Simulation summary

[r²SCAN] rhombohedral Cl6 Sn1 Zr1 (R-3), +1.6% strain along [0001], no Poisson relaxation: lowest optical phonon frequency at Γ (imaginary shown as negative) = 23.50 1/cm
[PET-OMat-S (machine-learned potential)] Mg3Rh4Al (P4/mmm): lowest optical phonon frequency at Γ (imaginary shown as negative) = 83.66 1/cm
[MACE-MPA-0+D3(BJ) (machine-learned potential)] Zn2GeTe4 (I-42m), -0.75% uniaxial strain along [100]: lowest optical phonon frequency at Γ (imaginary shown as negative) = 51.77 1/cm
[LDA] WC-type ZrS, biaxially strained by +2% in the (10-10) plane: lowest optical phonon frequency at Γ (imaginary shown as negative) = 297.6 1/cm
[PET-MAD-S 1.6 (machine-learned potential)] hexagonal Hf1 N6 Zr5 (P-6m2): lowest optical phonon frequency at Γ (imaginary shown as negative) = 75.59 1/cm
[GGA-PBEsol] In3P2Sb (Imm2): lowest optical phonon frequency at Γ (imaginary shown as negative) = 46.56 1/cm, κ_l,avg (300 K) = 13.78 W m⁻¹ K⁻¹, Tr(κ_L)/3 at room temperature with zero isotopic mass variance = 13.84 W m⁻¹ K⁻¹
[GGA-PBEsol] cubic Ag1 Cd2 Sc1 (Fm-3m), biaxially strained by +0.8% in the (111) plane: lowest optical phonon frequency at Γ (imaginary shown as negative) = 104.3 1/cm
[GGA-PBEsol] Co3Ga2Ge2 (Immm): lowest optical phonon frequency at Γ (imaginary shown as negative) = 95.31 1/cm
[HSE] trigonal Ga2 Pd2 Sc1 (P-3m1): lowest optical phonon frequency at Γ (imaginary shown as negative) = 101.2 1/cm
[GGA-PBEsol] cubic As1 Cs1 Rb2 (Fm-3m): lowest optical phonon frequency at Γ (imaginary shown as negative) = 48.19 1/cm, signed birefringence (n_ε − n_ω) = 0.000
[PET-OMat-S (machine-learned potential)] monoclinic Mo4 Sc1 V1 (C2/m): lowest optical phonon frequency at Γ (imaginary shown as negative) = 136.6 1/cm
[HSE] tetragonal Si4 Sr1 Y1 (I-4m2), lattice parameters set to SrYAl4 values: lowest optical phonon frequency at Γ (imaginary shown as negative) = 74.16 1/cm
[r²SCAN] Cu2PbGeCl6 (R-3): lowest optical phonon frequency at Γ (imaginary shown as negative) = -25.56 1/cm
[r²SCAN] Na3InP2O8 (C2/m): lowest optical phonon frequency at Γ (imaginary shown as negative) = 54.25 1/cm, average electronic part of the relative permittivity = 2.640, long-wavelength index of refraction (isotropic average) = 1.625
[rVV10+SOC] trigonal Ge1 Si1 (P3m1), biaxially strained by +4.5% in the (0001) plane: lowest optical phonon frequency at Γ (imaginary shown as negative) = 55.89 1/cm
[PET-OMat-S (machine-learned potential)] orthorhombic Ga5 In1 P6 (Pmm2): lowest optical phonon frequency at Γ (imaginary shown as negative) = 58.79 1/cm, κ_l,avg (300 K) = 38.98 W m⁻¹ K⁻¹, Tr(κ_L)/3 at room temperature with zero isotopic mass variance = 40.72 W m⁻¹ K⁻¹